Q: What does r2SCAN give for Sn(TeO3)2 (space group Pa-3)?
A: The net magnetization is 0.00 μ_B/atom.

Task: estimate the r2SCAN result for Al2AsP (space group I-42d).
Answer: net magnetization 0.00 μ_B/atom

Task: estimate the r2SCAN+rVV10 result for β-FeSe (space group P4/nmm).
Answer: net magnetization 0.00 μ_B/atom

Task: estimate the r2SCAN result for Ba3InAl2O8 (space group C2/m).
Answer: net magnetization 0.07 μ_B/atom

Q: What does r2SCAN give for Ba3CaSi2O8 (space group P-3m1)?
A: The net magnetization is 0.00 μ_B/atom.

Task: estimate the r2SCAN result for FeOsZn (space group P4/nmm).
Answer: net magnetization 0.00 μ_B/atom

Task: estimate the r2SCAN result for Y2Fe4SnGe3 (space group Amm2).
Answer: net magnetization 1.06 μ_B/atom

Q: What does HSEsol give for BaMnOsO6 (space group P312) (-4.5% biaxial strain in the (0001) plane, other dimensions held)?
A: The net magnetization is 0.33 μ_B/atom.

Q: What does r2SCAN give for KCr6Te8 (space group P-3)?
A: The net magnetization is 1.40 μ_B/atom.

Task: estimate the r2SCAN+rVV10 result for Cu5SeS4 (space group C2/m).
Answer: net magnetization 0.00 μ_B/atom

Task: estimate the r2SCAN+rVV10 result for rutile TiO2 (space group P42/mnm).
Answer: net magnetization 0.00 μ_B/atom

Task: estimate the r2SCAN result for NpTeO6 (space group R-3).
Answer: net magnetization 0.00 μ_B/atom

Task: estimate the r2SCAN result for MoFe4 (space group I4/mmm).
Answer: net magnetization 1.87 μ_B/atom

Q: What does r2SCAN give for In3AlO6 (space group R-3)?
A: The net magnetization is 0.00 μ_B/atom.

Q: What does r2SCAN give for CaCoRhGe2 (space group I-4m2)?
A: The net magnetization is 0.00 μ_B/atom.

Q: What does r2SCAN give for NiPd2 (space group Pnma)?
A: The net magnetization is 0.54 μ_B/atom.

Q: What does r2SCAN give for NdIrGeSi (space group Cmcm) (remark: 4f moments left out)?
A: The net magnetization is 0.00 μ_B/atom.

Q: What does r2SCAN give for Ni2Co3S8 (space group P63mc)?
A: The net magnetization is 0.00 μ_B/atom.

Task: estimate the r2SCAN result for CaB2TeO6 (space group P1).
Answer: net magnetization 0.00 μ_B/atom

Q: What does r2SCAN+rVV10 give for FeTa2S5 (space group Cmcm)?
A: The net magnetization is 0.00 μ_B/atom.

Q: What does vdW-DF-cx give for CrF2 (space group P21/c)?
A: The net magnetization is 1.33 μ_B/atom.

Task: estimate the r2SCAN+U+rVV10 result for KAg2MnBr8 (space group P-1).
Answer: net magnetization 0.37 μ_B/atom

Q: What does PBEsol give for Mo3GeSi5 (space group Fmm2)?
A: The net magnetization is 0.00 μ_B/atom.

Task: estimate the r2SCAN result for Sr3LaAgMn2O9 (space group P321).
Answer: net magnetization 0.00 μ_B/atom